Simulation summary

- SiC(110) (F-43m)/CaS(100) (Fm-3m) interface: r²SCAN+rVV10 with HSE06 band edges valence-band edge of SiC above that of CaS 0.26 eV, conduction-band edge of SiC above that of CaS -0.91 eV
- BAs(111)B (F-43m)/PdF4(110) (Fdd2) interface: r²SCAN+rVV10 with HSE06 band edges valence-band edge of BAs above that of PdF4 1.77 eV, conduction-band edge of BAs above that of PdF4 0.57 eV